According to DFT-r2SCAN, La7Pt3 (space group P63mc) has a second-order elastic constant C11 of 70.3 GPa, a second-order elastic constant C12 of 47.4 GPa, a second-order elastic constant C13 of 33.5 GPa, a second-order elastic constant C33 of 65.4 GPa and a second-order elastic constant C44 of 14.8 GPa.
According to r2SCAN+U, NiCoP4O12 (space group C2/c) has a second-order elastic constant C44 of 65.9 GPa, a second-order elastic constant C55 of 42.3 GPa, a second-order elastic constant C66 of 44.7 GPa, a second-order elastic constant C15 of 2.8 GPa, a second-order elastic constant C25 of -4.9 GPa and a second-order elastic constant C35 of 1.0 GPa.
According to r2SCAN+rVV10, C8H9N3O (space group P-1) has a second-order elastic constant C24 of -3.3 GPa, a second-order elastic constant C25 of 0.5 GPa, a second-order elastic constant C26 of 5.3 GPa, a second-order elastic constant C34 of -1.0 GPa, a second-order elastic constant C35 of 1.4 GPa and a second-order elastic constant C36 of 1.7 GPa.
According to r2SCAN+rVV10, HfTa2Te6 (space group C2/m) has a second-order elastic constant C11 of 39.8 GPa, a second-order elastic constant C12 of 15.5 GPa, a second-order elastic constant C13 of 17.0 GPa, a second-order elastic constant C22 of 87.1 GPa and a second-order elastic constant C33 of 81.2 GPa.
At the DFT-r2SCAN level, Au8Al (space group I4/mmm) shows a second-order elastic constant C11 of 173 GPa, a second-order elastic constant C12 of 137 GPa, a second-order elastic constant C13 of 148 GPa, a second-order elastic constant C33 of 163 GPa, a second-order elastic constant C44 of 26.2 GPa and a second-order elastic constant C66 of 12.1 GPa.
According to DFT-r2SCAN, Bi3In4S10 (space group P-1) has a second-order elastic constant C45 of 0.0 GPa, a second-order elastic constant C46 of 0.1 GPa and a second-order elastic constant C56 of 2.2 GPa.
According to r2SCAN+rVV10, C17H19ClN2O3 (space group C2) has a second-order elastic constant C11 of 21.8 GPa, a second-order elastic constant C12 of 11.1 GPa, a second-order elastic constant C13 of 15.3 GPa, a second-order elastic constant C22 of 27.2 GPa, a second-order elastic constant C23 of 19.5 GPa and a second-order elastic constant C33 of 26.8 GPa.
According to DFT-r2SCAN, Cu6Zn (space group R-3) has a second-order elastic constant C11 of 252 GPa, a second-order elastic constant C12 of 117 GPa, a second-order elastic constant C13 of 96.3 GPa, a second-order elastic constant C33 of 272 GPa, a second-order elastic constant C44 of 46.7 GPa and a second-order elastic constant C14 of 15.8 GPa.
At the DFT-r2SCAN level, Sc2NiRu (space group P4/mmm) shows a second-order elastic constant C11 of 221 GPa, a second-order elastic constant C12 of 99.6 GPa, a second-order elastic constant C13 of 86.4 GPa, a second-order elastic constant C33 of 240 GPa, a second-order elastic constant C44 of 57.6 GPa and a second-order elastic constant C66 of 76.0 GPa.
At the DFT-r2SCAN level, AgAlSn (space group P2_1/m) shows a second-order elastic constant C11 of 114 GPa, a second-order elastic constant C12 of 46.3 GPa, a second-order elastic constant C13 of 36.9 GPa, a second-order elastic constant C22 of 106 GPa, a second-order elastic constant C23 of 61.9 GPa and a second-order elastic constant C33 of 97.5 GPa.
At the DFT-r2SCAN level, LaRu2RhB2 (space group Cmmm) shows a second-order elastic constant C11 of 399 GPa, a second-order elastic constant C12 of 141 GPa, a second-order elastic constant C13 of 135 GPa, a second-order elastic constant C22 of 390 GPa, a second-order elastic constant C23 of 126 GPa and a second-order elastic constant C33 of 373 GPa.
According to DFT-r2SCAN, BaAgZnF7 (space group P2_1/c) has a second-order elastic constant C11 of 76.5 GPa, a second-order elastic constant C12 of 48.6 GPa, a second-order elastic constant C13 of 42.4 GPa, a second-order elastic constant C22 of 91.4 GPa, a second-order elastic constant C23 of 41.3 GPa and a second-order elastic constant C33 of 104 GPa.
According to DFT-r2SCAN, Ti2Rh3Cu (space group P-3m1) has a second-order elastic constant C11 of 329 GPa, a second-order elastic constant C12 of 173 GPa, a second-order elastic constant C13 of 146 GPa, a second-order elastic constant C33 of 336 GPa, a second-order elastic constant C44 of 60.8 GPa and a second-order elastic constant C14 of 26.8 GPa.
At the DFT-r2SCAN level, Ni8In (space group I4/mmm) shows a second-order elastic constant C11 of 323 GPa, a second-order elastic constant C12 of 96.1 GPa, a second-order elastic constant C13 of 157 GPa, a second-order elastic constant C33 of 266 GPa, a second-order elastic constant C44 of 119 GPa and a second-order elastic constant C66 of 49.7 GPa.
At the DFT-r2SCAN level, Y2Rh2O7 (space group Fd-3m) shows a second-order elastic constant C11 of 337 GPa, a second-order elastic constant C12 of 145 GPa and a second-order elastic constant C44 of 92.2 GPa.
According to DFT-r2SCAN, SrGa4 (space group I4/mmm) has a second-order elastic constant C11 of 96.2 GPa, a second-order elastic constant C12 of 44.1 GPa, a second-order elastic constant C13 of 29.6 GPa, a second-order elastic constant C33 of 128 GPa, a second-order elastic constant C44 of 26.3 GPa and a second-order elastic constant C66 of 40.7 GPa.
According to DFT-r2SCAN, TiZnSn (space group Amm2) has a second-order elastic constant C11 of 158 GPa, a second-order elastic constant C12 of 79.5 GPa, a second-order elastic constant C13 of 69.1 GPa, a second-order elastic constant C22 of 172 GPa, a second-order elastic constant C23 of 65.5 GPa and a second-order elastic constant C33 of 158 GPa.
According to DFT-r2SCAN, La4Mg3Co2 (space group P2/m) has a second-order elastic constant C11 of 48.9 GPa, a second-order elastic constant C12 of 32.8 GPa, a second-order elastic constant C13 of 27.8 GPa, a second-order elastic constant C22 of 52.3 GPa, a second-order elastic constant C23 of 27.8 GPa and a second-order elastic constant C33 of 45.2 GPa.
At the DFT-r2SCAN level, Y7Mg2Co2 (space group Imm2) shows a second-order elastic constant C44 of 19.8 GPa, a second-order elastic constant C55 of 14.4 GPa and a second-order elastic constant C66 of 21.3 GPa.
According to r2SCAN+U, V2OF5 (space group P1) has a second-order elastic constant C11 of 69.9 GPa, a second-order elastic constant C12 of -27.8 GPa, a second-order elastic constant C13 of 23.0 GPa, a second-order elastic constant C22 of 74.0 GPa, a second-order elastic constant C23 of 28.1 GPa and a second-order elastic constant C33 of 115 GPa.
According to r2SCAN+U, VSbO2 (space group C2/m) has a second-order elastic constant C44 of 30.2 GPa, a second-order elastic constant C55 of 26.0 GPa, a second-order elastic constant C66 of 62.2 GPa, a second-order elastic constant C15 of 2.4 GPa, a second-order elastic constant C25 of -4.7 GPa and a second-order elastic constant C35 of -7.5 GPa.
At the DFT-r2SCAN level, stannite-type Cu2MnSnSe4 shows a second-order elastic constant C11 of 77.6 GPa, a second-order elastic constant C12 of 53.5 GPa, a second-order elastic constant C13 of 51.0 GPa, a second-order elastic constant C33 of 79.4 GPa, a second-order elastic constant C44 of 29.4 GPa and a second-order elastic constant C66 of 32.5 GPa.
According to DFT-r2SCAN, Cu3CrTe3S (space group R3m) has a second-order elastic constant C11 of 64.2 GPa, a second-order elastic constant C12 of 24.9 GPa, a second-order elastic constant C13 of 20.7 GPa, a second-order elastic constant C33 of 50.5 GPa, a second-order elastic constant C44 of 14.8 GPa and a second-order elastic constant C14 of -0.3 GPa.
At the DFT-r2SCAN level, Zr2MoSi2 (space group P4/mbm) shows a second-order elastic constant C11 of 299 GPa, a second-order elastic constant C12 of 134 GPa, a second-order elastic constant C13 of 106 GPa, a second-order elastic constant C33 of 261 GPa, a second-order elastic constant C44 of 139 GPa and a second-order elastic constant C66 of 116 GPa.
According to r2SCAN+rVV10, C5H3CdN5O2 (space group P2_1/c) has a second-order elastic constant C44 of 6.2 GPa, a second-order elastic constant C55 of 1.7 GPa, a second-order elastic constant C66 of 6.9 GPa, a second-order elastic constant C15 of -1.9 GPa, a second-order elastic constant C25 of -0.9 GPa and a second-order elastic constant C35 of 1.5 GPa.
At the DFT-r2SCAN level, Sc4Rh2In5 (space group P2/m) shows a second-order elastic constant C44 of 46.9 GPa, a second-order elastic constant C55 of 34.4 GPa, a second-order elastic constant C66 of 45.8 GPa, a second-order elastic constant C15 of -13.4 GPa, a second-order elastic constant C25 of 6.3 GPa and a second-order elastic constant C35 of 2.9 GPa.
At the DFT-r2SCAN level, ScCo2P2 (space group I4/mmm) shows a second-order elastic constant C11 of 318 GPa, a second-order elastic constant C12 of 74.6 GPa, a second-order elastic constant C13 of 121 GPa, a second-order elastic constant C33 of 332 GPa, a second-order elastic constant C44 of 107 GPa and a second-order elastic constant C66 of 99.2 GPa.
According to r2SCAN and HSE06, La3BeCrS7 (space group P6_3) has a second-order elastic constant C11 of 108 GPa, a second-order elastic constant C12 of 35.0 GPa, a second-order elastic constant C13 of 41.8 GPa, a second-order elastic constant C33 of 81.8 GPa and a second-order elastic constant C44 of 34.7 GPa.
At the r2SCAN+rVV10 level, ordered Sr0.5Ca0.5SnP (space group P4mm) shows a second-order elastic constant C11 of 81.7 GPa, a second-order elastic constant C12 of 53.9 GPa, a second-order elastic constant C13 of 14.1 GPa, a second-order elastic constant C33 of 124 GPa, a second-order elastic constant C44 of 23.3 GPa and a second-order elastic constant C66 of 49.6 GPa.
At the DFT-r2SCAN level, NaInCr2O8·2H2O (space group C2/m) shows a second-order elastic constant C44 of 23.8 GPa, a second-order elastic constant C55 of 20.2 GPa, a second-order elastic constant C66 of 13.2 GPa, a second-order elastic constant C15 of -9.6 GPa, a second-order elastic constant C25 of 2.1 GPa and a second-order elastic constant C35 of 3.5 GPa.
According to DFT-r2SCAN, La2NiRh (space group Amm2) has a second-order elastic constant C44 of 16.6 GPa, a second-order elastic constant C55 of 31.6 GPa and a second-order elastic constant C66 of 12.7 GPa.
According to DFT-r2SCAN, CaLa2Ru (space group P21/m) has a second-order elastic constant C11 of 53.9 GPa, a second-order elastic constant C12 of 25.1 GPa, a second-order elastic constant C13 of 5.8 GPa, a second-order elastic constant C22 of 48.6 GPa, a second-order elastic constant C23 of 18.7 GPa and a second-order elastic constant C33 of 38.6 GPa.